Formula	Symmetry	Case	Theory	Remark	Result
rhombohedral Ga4HgAs4Se	R3m, no. 160	lithium incorporated on the mercury sublattice, at the defect's most favorable μ limit	r2SCAN+rVV10 with HSE06 band edges	-	E_form at the VBM (q = 0) 0.89 eV; E_form at the VBM (q = -1) 0.92 eV
orthorhombic ZrYB4	Immm, no. 71	-	DFT (r2SCAN)	-	average imaginary part of the interband relative permittivity (800–2500 nm) 9.6
tetragonal AgAcS2	P-421m, no. 113	-	r2SCAN+rVV10	-	basal-plane hole effective mass 1.3 m_0; hole eff. mass (c direction) 0.73 m_0
monoclinic Ni3PtFe3Co	Cm, no. 8	-	DFT (r2SCAN)	-	density of electronic states g(E) within roughly 0.4 eV on either side of the Fermi level 0.783 states/eV per atom; spin polarisation of the electronic states near the Fermi level -63.54 %; highest spin magnetic moment among all atomic sites 3.056 μB
tetragonal AgMg12Sc3	P4/mmm, no. 123	-	DFT (r2SCAN)	metallic, and in good metals electrons carry most of the heat	bulk/shear modulus ratio 1.97; P-wave velocity VP 5.57 km s⁻¹; sound velocity vT (shear mode) 3.07 km s⁻¹; average acoustic velocity 3.42 km s⁻¹; T_Debye 362 K; minimum lattice thermal conductivity κ_min 0.83 W/(m·K)
orthorhombic V2Mg3O8	Cmce, no. 64	hole carriers	r2SCAN + spin-orbit coupling	-	maximum PF/τ at room temperature 6.7 ×10¹⁰ W/(m K² s); maximum PF/τ at 900 K 13 ×10¹⁰ W/(m K² s)
monoclinic CeTl2KCl6	P21/c, no. 14	-	r2SCAN+U	-	formation energy relative to the convex hull 26 meV per atom; ρ 4.03 g/cm^3
rhombohedral Hg2TeSe	R3m, no. 160	-	r2SCAN+rVV10	-	Fermi-level DOS projected onto Hg 5d orbitals (per eV per Hg atom) 0.003; Fermi-level DOS projected onto Te 5s orbitals (per eV per Te atom) 0.00; Fermi-level DOS projected onto Te 5p orbitals (per eV per Te atom) 0.051; Fermi-level DOS projected onto Se 4p orbitals (per eV per Se atom) 0.012
cuprite Cu2O(110) deposited on SiC(110) [F-43m]	-	-	r2SCAN+rVV10 with HSE06 band edges	-	valence band offset ΔEv (positive if lower in SiC) 0.665 eV; conduction band offset ΔEc (positive if lower in SiC) 0.393 eV
tetragonal AlCuMg2	P4mm, no. 99	-	DFT (r2SCAN)	-	Fermi-level DOS projected onto Cu 3d orbitals (per eV per Cu atom) 0.063; Fermi-level DOS projected onto Al 3p orbitals (per eV per Al atom) 0.30
orthorhombic Cu10MgCa	Pmmm, no. 47	-	DFT (r2SCAN)	-	formation energy -0.06 eV per atom
1L-PtS2/1L-ZrS2	-	-	HSE06 with r2SCAN's spin-orbit shift	-	theoretical energy gap of ZrS2 1.98 eV; theoretical energy gap of PtS2 2.62 eV
Na2Sn3O7	Pnma	-	hybrid DFT (HSE06)	-	theoretical energy gap 3.67 eV
monoclinic PbLiRbO3(10-1) surface	P21/m, no. 11	-	r2SCAN+rVV10	-	surface formation energy 0.53 J/m²
monoclinic PdAgNaSe2	C2/m, no. 12	-	r2SCAN+rVV10	-	G-modulus 10 GPa; modulus of elasticity 27 GPa
TbTmS4	Cm	-	DFT (r2SCAN)	4f levels left out	formation energy relative to the convex hull 8 meV per atom; ρ 5.60 g/cm^3
orthorhombic Ga4Mg4Ca3	Immm, no. 71	-	DFT (r2SCAN)	-	volume per atom 23.5 Å³ per atom
orthorhombic CaSe2O5	Pbca, no. 61	fluorine incorporated on the oxygen sublattice, 8c site (0.1, 0.52, 0.18)	r2SCAN with HSE06 band edges	further charges may be stable	no. of unpaired e⁻ (charge +1) 0.00; no. of unpaired e⁻ (charge 0) 1; no. of unpaired e⁻ (charge -1) 0.00
Sr2CeMnO6	P21/c	-	r2SCAN+U	-	theoretical smallest valence-to-conduction band separation at the same k-point 2.63 eV
orthorhombic Sc3Sb2Se	Immm, no. 71	-	DFT (r2SCAN)	-	bulk modulus B0 74 GPa
cubic InCu2Ce	Fm-3m, no. 225	neutral antisite copper on the cerium sublattice, 32-atom supercell	DFT (PBEsol)	-	density of electronic states g(E) within roughly 0.4 eV on either side of the Fermi level 1.877 states/eV per atom; spin polarisation of the electronic states near the Fermi level 33.63 %; highest spin magnetic moment among all atomic sites 0.382 μB
monoclinic C8H5FeNO2S	P21/m, no. 11	-	r2SCAN+rVV10	-	principal component of the electric field gradient at the oxygen site 1.53 ×10²¹ V/m²; η of the EFG at O 0.75; O quadrupolar coupling constant CQ (absolute value) 0.946 MHz; highest ν_NQR(O) 0.261 MHz; principal component of the electric field gradient at the sulfur site 21.3 ×10²¹ V/m²; η of the EFG at S 0.01
rhombohedral Pt3Ru2	R-3m, no. 166	-	DFT (PBEsol)	without LO-TO splitting	maximum zone-center phonon frequency (no LO-TO splitting) 272 1/cm
orthorhombic Zn5RuLa6	Immm, no. 71	-	DFT (r2SCAN)	-	principal component of the electric field gradient at the ruthenium site 3.72 ×10²¹ V/m²; η of the EFG at Ru 0.56; Ru quadrupolar coupling constant CQ (absolute value) 41.4 MHz; highest ν_NQR(Ru) 11.8 MHz